Computed values

HSE06 + spin-orbit coupling predicts that alpha-SnS has an intrinsic Seebeck coefficient at 600 K of -368 μV K⁻¹ and an intrinsic Seebeck coefficient at 900 K of -258 μV K⁻¹.
DFT-HSE06 gives a substitutional titanium impurity at the niobium site (TiNb) in wolframite-type NbInO4 a (1+/3+) transition level above the valence band of 0.86 eV, a (1+/3+) transition level below the conduction band of 4.01 eV, a (1-/1+) transition level above the valence band of 1.27 eV and a (1-/1+) transition level below the conduction band of 3.60 eV.
r2SCAN+rVV10 predicts that Rb2Te2 in P-62m has a calculated smallest direct band-gap energy E_g,dir of 1.23 eV and a calculated band gap in the presence of spin-orbit coupling of 0.47 eV.
DFT-HSE06 gives C6H2Br2N2O in P212121 a calculated smallest direct band-gap energy E_g,dir of 2.81 eV and a calculated band gap in the presence of spin-orbit coupling of 2.70 eV.
DFT-HSE06 gives GaAg2BSe4 in I-4 a net spin moment of 0.00 μ_B/atom.
r2SCAN with HSE06 band edges gives Dy vacancy in Dy2ZnS4 in Pnma (site 4c at 0.23 0.25 0.49, in the growth that favours it most) an energy of formation for net charge +3 with the electron chemical potential at the VBM of 1.56 eV, an energy of formation for net charge +1 with the electron chemical potential at the VBM of 2.18 eV, an energy of formation for net charge 0 with the electron chemical potential at the VBM of 3.66 eV, an energy of formation for net charge -1 with the electron chemical potential at the VBM of 4.76 eV, an energy of formation for net charge -2 with the electron chemical potential at the VBM of 5.62 eV and an energy of formation for net charge -3 with the electron chemical potential at the VBM of 7.00 eV.
DFT-r2SCAN gives Ga4Ca5 in C2/m a shear modulus μ of 22.0 GPa, a Young modulus of 54.8 GPa, a negative ratio of transverse to axial strain of 0.25, a mass density of 3.24 g/cc, a B of 34.6 GPa and a universal anisotropy index A^U of 1.3.
DFT-r2SCAN gives glassy Ta0.6Hf0.35N0.05 (remark: a learned potential made the glass; some cells are partly ordered) a Kubo-Greenwood resistivity at 300 K of 164 uOhm cm.
r2SCAN + spin-orbit coupling predicts that p-type transport in Al2Cu2Te3S in C2 has a thermopower at 900 K for a doping level of 1e+18 cm⁻³ of 665 μV K⁻¹, a thermopower at 900 K for a doping level of 1e+19 cm⁻³ of 468 μV K⁻¹, a thermopower at 900 K for a doping level of 1e+20 cm⁻³ of 285 μV K⁻¹ and a thermopower at 900 K for a doping level of 1e+21 cm⁻³ of 148 μV K⁻¹.
DFT-r2SCAN gives Zr2MgO5 in C2/c a shear modulus μ of 63 GPa and a Young modulus of 167 GPa.
r2SCANh predicts that ReW7Mg23CuO48 in P1 has an E_form of -2.62 eV per atom.
DFT-r2SCAN predicts that GaAuLa in Pnma has a La 5d projected DOS at the Fermi level (states/eV per La atom) of 0.94, a La 4f projected DOS at the Fermi level (states/eV per La atom) of 0.14, an Au 5d projected DOS at the Fermi level (states/eV per Au atom) of 0.14, a Ga 4s projected DOS at the Fermi level (states/eV per Ga atom) of 0.029 and a Ga 4p projected DOS at the Fermi level (states/eV per Ga atom) of 1.06.
DFT-r2SCAN gives Hf4CN3 (01-18) in R-3m a vacuum work function of 2.33 eV.
r2SCAN+U gives NiLa4O8 in Cmmm a mean La Bader volume of 17.8 Å3, a mean Ni Bader volume of 6.5 Å3 and a mean O Bader volume of 12.7 Å3.
DFT-PBEsol gives Lu2MgGeO6 in R3 a softest optical mode frequency at q = 0 (negative if unstable) of 122.9 cm^-1, a relative permittivity ε_r (electronic contribution, averaged over directions) of 4.185, a polarization-averaged long-wavelength refractive index of 2.046 and an extraordinary minus ordinary refractive index of -0.045.
DFT-r2SCAN predicts that Mn5MoNb4 in P4/mmm has a ρλ along the worst axis of 23.3 ×10⁻¹⁶ Ω m² and a current spin polarization of -9 %.
r2SCAN+rVV10 gives AuCs3O in P63/mmc an avg. Bader charge (Cs) of 0.74 e, an avg. Bader charge (Au) of -0.81 e and an avg. Bader charge (O) of -1.40 e.
r2SCAN-L gives Au2AgCuIn2 in P-4m2 a density of states within about 0.2 eV of the Fermi energy of 0.382 states/eV per atom.
DFT-r2SCAN gives AlZr2Sc in Cmcm a shortest Zr–Zr bond length of 2.98 Å, a Sc–Zr nearest-neighbor distance of 3.01 Å and a Zr–Al nearest-neighbor distance of 3.06 Å.
MACE-MPA-0 (machine-learned potential) gives NiMoZrSi3 in Amm2 (constrained to the ZrHfNiSi3 lattice) (remark: without LO-TO splitting) a highest optical phonon frequency at Γ of 314 cm^-1.
WC predicts that SnGaFe in Pmmm (remark: not the ground state; doubtful) has a density of states within about 0.2 eV of the Fermi energy of 0.787 states/eV per atom and a ⟨v_F⟩ of 3.984 10⁵ m/s.
r2SCAN+rVV10 predicts that the (31-2) surface of Sc5Se8 in C2/m (ending in Se over Se and Sc) has a Se surface-atom displacement along the outward normal, referenced to the slab center of 0.15 Å.
DFT-r2SCAN gives Ca2MgPd4Ge3 in P-4m2 a 450 nm reflectance of 46 %, a 550 nm reflectance of 63 %, a 633 nm reflectance of 65 % and a 650 nm reflectance of 65 %.
DFT-r2SCAN gives Al3PtPdNiZr3 in P-6 a shear modulus μ of 74.0 GPa, a Young modulus of 191 GPa, a negative ratio of transverse to axial strain of 0.29, a mass density of 7.71 g/cc, a B of 154 GPa and a universal anisotropy index A^U of 0.53.
r2SCAN+rVV10 with HSE06 band edges gives a substitutional fluorine impurity at the sulfur site (FS) in BaGeSiS4 in P21/m (Wyckoff position 4f (0.29, 0.5, 0.59), growth conditions most favorable for the defect) an energy of formation for net charge +1 with the electron chemical potential at the VBM of -0.69 eV and an energy of formation for net charge -1 with the electron chemical potential at the VBM of 3.40 eV.
DFT-r2SCAN gives Ca2NiRhSi2 in P-4m2 a Ca 3d projected DOS at the Fermi level (states/eV per Ca atom) of 0.48, a Ni 3d projected DOS at the Fermi level (states/eV per Ni atom) of 0.61, a Rh 4d projected DOS at the Fermi level (states/eV per Rh atom) of 0.60 and a Si 3p projected DOS at the Fermi level (states/eV per Si atom) of 0.47.
HSE06 + spin-orbit coupling gives the In0.125Ga0.875As0.9375P0.0625–InAlP (In fraction 0.5625) heterointerface, (001) orientation, at the in-plane lattice constant of GaAs an electron barrier from In0.125Ga0.875As0.9375P0.0625 into In0.5625Al0.4375P of 0.337 eV, a hole barrier from In0.125Ga0.875As0.9375P0.0625 into In0.5625Al0.4375P of 0.711 eV, a calculated band gap of In0.125Ga0.875As0.9375P0.0625 of 1.154 eV and a calculated band gap of In0.5625Al0.4375P of 2.203 eV.
DFT-r2SCAN predicts that Ga5Ag2Mg12 in C2/m has an atomic volume of 20.1 Å3/atom.
r2SCAN+rVV10 gives amorphous Zn54Ga29Al17 oxide (remark: a learned potential made the glass) a mean Z*_Al of 2.73 e, a mean Z*_Ga of 2.83 e, a mean Z*_O of -1.96 e and a mean Z*_Zn of 2.07 e.
DFT-r2SCAN predicts that Zr5Si2Sb in I4/mcm has a volume-normalized absorption cross section of a small nanosphere in water (400–700 nm) of 15 μm²/μm³ and a volume-normalized absorption cross section of a small nanosphere in water (700–1350 nm) of 6.6 μm²/μm³.
DFT-HSE06 predicts that FeRbF3 in Cmmm has a high-frequency dielectric constant ε_∞ of 2.33, a refractive index of 1.53, a birefringence Δn of 0.015, a sub-bandgap reflectance of 0.044 and a clamped-ion polarisability of 5.33 Å³ per formula unit.
HSE06+BSE gives Be7CdS5Se3 in P3m1 a lowest direct exciton binding energy of 0.414 eV and a photon energy of the first optically allowed exciton resonance of 2.443 eV.